According to r2SCAN, monoclinic CdHg2In3S3Sb3 (space group Cm, no. 8) has a formation enthalpy of -0.32 eV atom⁻¹.
At the r²SCAN+U level, monoclinic BiF5Mn (space group C2/c, no. 15) (remark: elastically unstable) shows a stiffness coefficient c46 of -6.8 GPa.
According to r²SCAN+rVV10, monoclinic CrSe4Tl2U (space group P2/m, no. 10) has a μ0M of 0.33 T and a spin polarization at the Fermi level of 87 %.
According to r2SCAN, the (110) surface of BaCeO3 (space group Pm-3m) (remark: may be polar) has a surface energy per unit area of 2.32 J m-2.